Compound & Symmetry & System & Method & Result \\
\hline
Nb$_{2}$Se & C2/m, #12 & neutral Se monovacancy (VSe), site 4i at 0.42 0 0.81, Se-rich & r2SCAN meta-GGA & formation energy before relaxation 3.61 eV; total magnetic moment change ΔM 0.0 μB \\
NaTlCdCl$_{6}$ & P$\bar{3}$1c, #163 & - & r²SCAN+rVV10 & formation energy relative to the convex hull 0.0 meV per atom; cohesive energy per atom 2.79 eV/atom; mass density 3.97 g/cm^3; heat of formation with spin-orbit effects included -1.366 eV/atom \\